DFT results

compound, theory, work of separation W_sep [J m-2], minimum distance across the interface d_min [Å], interface dipole barrier [eV]
"F-43m BAs(110) on Pnma LaLuO3(001), fit 2", r2SCAN+rVV10, 1.91, 1.44, 2.92